HSE predicts that a B substitutional on Al in a-Al2MgO4 (remark: this method failed its lab check; a learned potential made the glass; often metastable; the carrier often lies away from the defect) has a σ of ε(0/-1) − E_VBM over sites of 0.31 eV.
HSE predicts that interstitial Ca in amorphous HfAl2O5 (remark: this method failed its lab check; a learned potential made the glass; the carrier often lies away from the defect) has a σ of ε(+2/+1) − E_VBM over sites of 0.27 eV and a σ of ε(+1/0) − E_VBM over sites of 0.29 eV.
HSE gives a Co substitutional on Ga in a-InGaZnO4 (remark: this method failed its lab check; a learned potential made the glass) a σ of ε(+1/0) − E_VBM over sites of 0.20 eV and a σ of ε(0/-1) − E_VBM over sites of 0.25 eV.
HSE gives a Eu substitutional on Si in a-Si2N2O (remark: this method failed its lab check in oxides; a learned potential made the glass; the carrier often lies away from the defect) a σ of ε(0/-1) − E_VBM over sites of 0.33 eV.